With r2SCAN+SOC, we obtain for Ag3VF8 (space group C222) a magnetocrystalline anisotropy constant of 0.079 MJ/m³ and a magnetic anisotropy ΔE of 0.11 meV per magnetic atom.

With r2SCAN+SOC, we obtain for TlCuMnSe2 (space group I-4m2) a magnetocrystalline anisotropy constant of 0.12 MJ/m³ and a magnetic anisotropy ΔE of 0.085 meV per magnetic atom.

With r2SCAN+SOC, we obtain for LaMnRuC2 (space group I-4m2) a magnetocrystalline anisotropy constant of 1.64 MJ/m³, a magnetic anisotropy ΔE of 0.71 meV per magnetic atom, an anisotropy field of 10 T, a κ (magnetic hardness) of 3.63, a theoretical (BH)_max of 31 kJ/m³ and a spin-only magnetisation of 0.40 T.

Calculations on Fe5Co4 (space group I4/mmm) with r2SCAN+SOC yield a magnetocrystalline anisotropy constant of 0.34 MJ/m³, a magnetic anisotropy ΔE of 0.024 meV per magnetic atom, an anisotropy field of 0.35 T, a κ (magnetic hardness) of 0.27, a theoretical (BH)_max of 582 kJ/m³ and a spin-only magnetisation of 2.42 T.

Calculations on Fe4PdPt5 (space group P4/mmm) with r2SCAN+SOC yield a magnetocrystalline anisotropy constant of 6.24 MJ/m³ and a magnetic anisotropy ΔE of 1.4 meV per magnetic atom.

Calculations on Fe6Ni5Ir (space group Cmmm) with r2SCAN+SOC yield a magnetocrystalline anisotropy constant of 1.90 MJ/m³, a magnetic anisotropy ΔE of 0.15 meV per magnetic atom, an anisotropy field of 2.7 T, a κ (magnetic hardness) of 0.86, a theoretical (BH)_max of 643 kJ/m³ and a spin-only magnetisation of 1.80 T.

With r2SCAN+SOC, we obtain for PdV4Te8 (space group R-3m) a magnetocrystalline anisotropy constant of -1.22 MJ/m³, a magnetic anisotropy ΔE of -0.63 meV per magnetic atom and a spin-only magnetisation of 0.05 T.

Calculations on Ni4Pt3 (space group I4/mmm) with r2SCAN+SOC yield a magnetocrystalline anisotropy constant of -0.71 MJ/m³, a magnetic anisotropy ΔE of -0.099 meV per magnetic atom and a spin-only magnetisation of 0.51 T.

Calculations on Zr2CrPt9 (space group P4/mmm) with r2SCAN+SOC yield a magnetocrystalline anisotropy constant of -0.19 MJ/m³, a magnetic anisotropy ΔE of -0.23 meV per magnetic atom and a spin-only magnetisation of 0.21 T.

With r2SCAN+SOC, we obtain for Ni5Rh4Zn (space group C2/m) a magnetocrystalline anisotropy constant of 1.65 MJ/m³, a magnetic anisotropy ΔE of 0.14 meV per magnetic atom, an anisotropy field of 6.3 T, a κ (magnetic hardness) of 2.17, a theoretical (BH)_max of 87 kJ/m³ and a spin-only magnetisation of 0.66 T.

With r2SCAN+SOC, we obtain for Zr3Fe5Co3Al (space group R3m) a magnetocrystalline anisotropy constant of -0.40 MJ/m³ and a spin-only magnetisation of 0.90 T.

Calculations on Ni12ZnIn3 (space group P4/mmm) with r2SCAN+SOC yield a magnetocrystalline anisotropy constant of 0.087 MJ/m³, a magnetic anisotropy ΔE of 0.0089 meV per magnetic atom, an anisotropy field of 0.83 T, a κ (magnetic hardness) of 1.26, a theoretical (BH)_max of 14 kJ/m³ and a spin-only magnetisation of 0.26 T.

Calculations on NaFeIn2F6 (space group Fm-3m) with r2SCAN+SOC yield a magnetocrystalline anisotropy constant of -0.032 MJ/m³ and a magnetic anisotropy ΔE of -0.031 meV per magnetic atom.

With r2SCAN+SOC, we obtain for Ca2AgCoN2 (space group Pmmm) a magnetocrystalline anisotropy constant of 0.11 MJ/m³ and a magnetic anisotropy ΔE of 0.068 meV per magnetic atom.

With r2SCAN+SOC, we obtain for RbFe(SO4)2 (space group P-3) a magnetocrystalline anisotropy constant of 0.058 MJ/m³ and a magnetic anisotropy ΔE of 0.062 meV per magnetic atom.

With r2SCAN+SOC, we obtain for CrRu3 (space group Imm2) a magnetocrystalline anisotropy constant of 0.43 MJ/m³ and a magnetic anisotropy ΔE of 0.14 meV per magnetic atom.